The (10-12) surface of Mg2Sn3O8 (magnesium tin oxide) (P63mc, #186) was studied in DFT-r2SCAN (remark: may be polar), where its surface energy per unit area equals 1.4 J m⁻².
Within r2SCAN+U, henmilite (Ca2Cu[B(OH)4]2(OH)4) is found to have an EFG Vzz (Ca) of -0.94 ×10²¹ V/m², an electric field gradient asymmetry η at the calcium nucleus of 0.89, a magnitude of the Ca quadrupole coupling constant of 0.928 MHz, a highest nuclear quadrupole resonance frequency of calcium of 0.182 MHz, an EFG Vzz (Cu) of -7.02 ×10²¹ V/m² and an electric field gradient asymmetry η at the copper nucleus of 0.12.
AgMn6(P3O10)(P2O7)2 (P21/m, #11) was studied in r2SCAN+U, where its EFG Vzz (Ag) equals 5.32 ×10²¹ V/m² and its electric field gradient asymmetry η at the silver nucleus equals 0.40.
an YGe(111) [Cmcm]/CaS(100) [Fm-3m] stack was studied in r2SCAN+rVV10 (remark: this method failed a lab check: work of separation), where its separation work equals 0.670 J m⁻².
Within DFT-r2SCAN, NaTlAs2O6 (C2/c, #15) is found to have an energy above the convex hull of 58 meV per atom, an atomisation energy per atom of 3.98 eV/atom, a crystal density of 4.95 g/cc and a formation energy with SOC of -1.365 eV/atom.
Within DFT-HSE06, SrCaTi2O6 (Cmcm) is found to have a theoretical band-gap energy of 3.6 eV.
Valence-band holes in Li2BaMg2Si2 (lithium barium magnesium silicide) (R-3m, #166) was studied in r2SCAN + SOC (remark: The undoped crystal's own electrons and holes change the coefficient by 10 μV/K or more up to 10²⁰ per cm³ at 300 K, up to 10²⁰ at 600 K and up to 10²⁰ at 900 K, and the second set's often at heavier doping and lower temperature too. Those values, of which some even have their sign reversed, hang on the overlap, and on giving electrons and holes the same relaxation time. r2SCAN can close a real gap. HSE06 gives these bands no gap), where its peak relaxation-time-normalized power factor at 300 K equals 4.5 ×10¹⁰ W/(m K² s), its peak relaxation-time-normalized power factor at 600 K equals 12 ×10¹⁰ W/(m K² s) and its peak relaxation-time-normalized power factor at 900 K equals 26 ×10¹⁰ W/(m K² s).
Within DFT-r2SCAN, ScAlCO (P63mc, #186) (at 300 K) is found to have a single-grain lattice thermal conductivity κl (a axis, 100 nm grain) of 17 W/m-K, a single-grain lattice thermal conductivity κl (b axis, 100 nm grain) of 17 W/m-K and a c-axis κph within one 100 nm crystallite of 12 W/m-K.
Within DFT-HSE06, C11H15N3O3 (P21, #4) is found to have a theoretical band-gap energy of 2.8 eV.
Within DFT-r2SCAN, the Li-Au compound Li8Au (I4/mmm, #139) is found to have a net spin moment of 0.0 μ_B/atom.
ordered Hg0.25Cd0.75Se (Pmn21, #31) was studied in r2SCAN+rVV10, where its energy above the convex hull equals 11 meV per atom, its atomisation energy per atom equals 2.54 eV/atom, its crystal density equals 6.20 g/cc and its formation energy with SOC equals -0.599 eV/atom.
Within DFT-r2SCAN, the Mg-Rh-Ga compound MgRh3Ga2 (P-3m1, #164) is found to have a density of electronic states at εF of 0.21 per eV per atom.